compound  symmetry  system  theory  result
MgAu₃Sn  Pmmn  -  r²SCAN  real part of the relative permittivity at 633 nm -23; imaginary part of the dielectric function at 633 nm 17
YMgRhIn₃  Pmma  -  r²SCAN  ρλ along the worst axis 24.5 ×10⁻¹⁶ Ω m²
Co₂(TeO₃)F₂  Pnma  -  r2SCAN+U shifted to the HSE06 gap  photon energy at which the direct absorption coefficient reaches 1 μm⁻¹ 4.54 eV; computed absorption edge offset above Eg 0.13 eV; photon energy at which the direct absorption coefficient reaches 10 μm⁻¹ 5.18 eV; α_dir(589 nm) 0.00 per μm; photovoltaic efficiency limit of a 0.5 μm film from direct optical transitions 0.0 %
La₂Ir  P3̄m1  (101̄0) surface, 14.6-Å-thick slab  r²SCAN  vacuum work function 2.56 eV
ZnC₈O₄F₄·4H₂O  P1̄  -  r2SCAN and r2SCAN+rVV10  static dielectric constant 4.6
Ca₆GaN₅  P6₃/mcm  C incorporated on the N sublattice (CN), 6g (0.7, 0, 0.25)  r2SCAN with HSE06 band edges  luminescence band width at 300 K for capture of a hole by the defect with charge -1 0.42 eV
Mg₂Co₅GeB₂  P4/mbm  -  r²SCAN  mean Mg Bader volume 4.9 Å^3; mean Co Bader volume 12.9 Å^3; mean Ge Bader volume 14.1 Å^3; mean B Bader volume 8.4 Å^3
VNi  Cmmm  -  r²SCAN  minimum optical phonon frequency ω_min at the Γ point (imaginary modes negative) -88.57 cm⁻¹